Task: estimate the r²SCAN result for CuRb4Si2O7 (P-1) (temp. 300 K).
Answer: cubic forces at classical thermal displacements percent of harmonic 17

Q: What does r2SCAN+rVV10 give for Cu4Tm2Rb3Br13(100) surface (Pn-3) (Rb3Br4 (out of Rb3Br5) termination above 2 Cu and, on the other side, Br (out of Rb3Br5) termination above 2 Cu)?
A: The mean surface energy is 0.33 J/m², the filled surface states above valence top is 0.15 eV and the mean tensile surface stress averaged over directions is 0.3 N/m.

Q: What does r2SCAN+rVV10 give for Pu2SrSe4 (Cmcm)?
A: The electrons per atom (filled shells, Pu 6d) is 2.0, the electrons per atom (filled shells, Pu 5f) is 5.3, the band centre from the valence band top (filled shells, Pu 5f) is -0.61 eV, the electrons per atom (filled shells, Se 4p) is 4.7 and the band centre from the valence band top (filled shells, Se 4p) is -2.42 eV.

Task: estimate the r2SCAN+rVV10 result for Pb2SrTeSe2 (P-3m1).
Answer: computed least direct gap 1.54 eV

Task: estimate the GGA-PBEsol result for silver zinc phosphate (I-4).
Answer: lowest optical phonon at the zone centre (negative if imaginary) 48.83 cm⁻¹, mean lattice thermal conductivity at 300 K 0.979 W/(m K), lattice thermal conductivity across the c axis at 300 K 1.027 W/(m K), lattice thermal conductivity along the c axis at 300 K 0.881 W/(m K) and mean lattice thermal conductivity at 300 K with a single isotope of each element 0.980 W/(m K)

Q: What does HSE give for CrSbF10 (P21/c)?
A: The sizes of the largest moments within atomic spheres (Cr) is 0.82 μB.

Task: estimate the r2SCAN+rVV10 with HSE06 band edges result for Zr on Tb's site in CsTbZnSe3 (Cmcm) (in the growth that favours it most).
Answer: formation energy with Fermi level at valence band top (charge +1) -1.46 eV, formation energy with Fermi level at valence band top (charge 0) 0.58 eV and formation energy with Fermi level at valence band top (charge -1) 3.39 eV

Task: estimate the r2SCAN+rVV10 result for the Ni3N(0001) [P6322]/BP(110) [F-43m] interface.
Answer: shortest distance across 2.02 Å and interface dipole -0.16 eV

Task: estimate the r2SCAN+rVV10 result for the CuGaSe2(101) [I-42d]/Ba2BiSbO6(10-14) [R-3] interface.
Answer: work of separation 0.639 J/m², shortest distance across 1.82 Å and interface dipole 0.799 eV

Q: What does r²SCAN give for the 119Sn Mössbauer spectrum of Sn3W(PO4)6 (R3)?
A: The mean isomer shift against CaSnO3 or SnO2 is -0.37 mm/s.

Task: estimate the r²SCAN result for TiPrNaO4 (P4/nmm).
Answer: quadrupole coupling size (Ti) 14.6 MHz and highest NQR line (Ti) 3.13 MHz

Task: estimate the HSE result for N on O's site in Pb2NbO2(SeO3)2Cl (P21) (site 2a at 0.44 0.22 0.37) (remark: further charges may be stable).
Answer: transition level above valence band (+3/-1) 1.38 eV and transition level below conduction band (+3/-1) 2.21 eV

Q: What does r²SCAN give for Cd3Ba2Ge (R-3m)?
A: The volume is 28 Å³/atom.

Q: What does r²SCAN give for Zn3Co2Hf2 (C2/m)?
A: The plasma frequency is 3.64 eV, the rms Fermi velocity is 3.93 ×10⁵ m/s, the resistivity times mean free path is 15.1 ×10⁻¹⁶ Ω m², the lowest plasma frequency is 2.48 eV, the highest plasma frequency is 4.48 eV and the resistivity times mean free path along best axis is 10.2 ×10⁻¹⁶ Ω m².

Q: What does GGA-PBEsol give for Ge2Si (P-62m)?
A: The computed band gap is 0.0 eV.

Task: estimate the r2SCAN+rVV10 result for InSiTe (R-3m) (temp. 300 K).
Answer: median free path (heat carriers) 91 nm, median speed (heat carriers) 1.8 km/s and median lifetime (heat carriers) 69 ps